Computed values

Crystal  Symmetry  Method  Result
C20H12FeN8Pd  #2  r2SCAN+rVV10  calculated least direct gap 1.70 eV
AgCrHfS4  Imma  HSE06 hybrid DFT  calculated least direct gap 1.62 eV; calculated band gap with spin-orbit coupling 1.61 eV
Cr3OsO6F2  #71  HSE06 hybrid DFT  calculated least direct gap 1.51 eV
MgCdZn2O4  #121  GW (G0W0@r2SCAN)  calculated least direct gap 2.87 eV; quasiparticle weight at valence top 0.75; quasiparticle weight at conduction bottom 0.81; calculated band gap with spin-orbit coupling 2.87 eV; calculated least direct gap with spin-orbit coupling 2.87 eV
Na2Ca3NpO6  #12  HSE06 hybrid DFT  calculated least direct gap 3.80 eV
Y4O4S3  #8  HSE06 hybrid DFT  calculated least direct gap 3.53 eV; calculated band gap with spin-orbit coupling 3.42 eV; density 4.59 g/cm³; energy above competing phases 32 meV/atom
CsCuTe3  #15  HSE06 hybrid DFT  calculated least direct gap 1.08 eV; calculated band gap with spin-orbit coupling 0.91 eV; density 5.17 g/cm³; energy above competing phases 45 meV/atom
C12H10CrO6  #4  HSE06 hybrid DFT  calculated least direct gap 3.25 eV; calculated band gap with spin-orbit coupling 3.22 eV
Mg4B2S6O25  P-3  HSE06 hybrid DFT  calculated least direct gap 8.22 eV; calculated band gap with spin-orbit coupling 8.22 eV
hydrogen silsesquioxane  #148  HSE06 hybrid DFT  calculated least direct gap 8.25 eV; calculated band gap with spin-orbit coupling 8.09 eV
Na4Sr3P4  Immm  r2SCAN meta-GGA  calculated least direct gap 0.65 eV
NaAgMgF4  #74  HSE06 hybrid DFT  calculated least direct gap 4.17 eV; calculated band gap with spin-orbit coupling 4.08 eV
C2H12FN6O3P  Cm  HSE06 hybrid DFT  calculated least direct gap 6.55 eV; calculated band gap with spin-orbit coupling 6.50 eV
Rb2PbCl4F2  C2/m  HSE06 hybrid DFT  calculated least direct gap 3.08 eV; calculated band gap with spin-orbit coupling 3.10 eV; calculated least direct gap with spin-orbit coupling 3.10 eV
CsAgZrSe2S  #11  HSE06 hybrid DFT  calculated least direct gap 1.74 eV; calculated band gap with spin-orbit coupling 1.60 eV
K2Cd2Te2S  #12  HSE06 hybrid DFT  calculated least direct gap 2.44 eV; calculated band gap with spin-orbit coupling 2.23 eV; calculated least direct gap with spin-orbit coupling 2.23 eV